DFT results

1. CrSb2S4Br (C2/m): r2SCAN+rVV10 conduction-band effective mass 1.43 m_e
2. Ra2FeRuO6 (P63mc): PBEsol+DMFT at 600 K magnetic-ion contribution to the states at the poorer edge of that gap 34 %